First-principles data

- rhombohedral Ba$_{3}$Pb$_{6}$As$_{4}$S$_{15}$ (space group R3m, no. 160): r2SCAN+rVV10 volume of the unit cell (hexagonal axes, Z = 3) 2237 Å³
- trigonal PtNiAl$_{3}$ (space group P3m1, no. 156): r2SCAN volume of the unit cell 73.86 Å³, number of atoms in the cell 5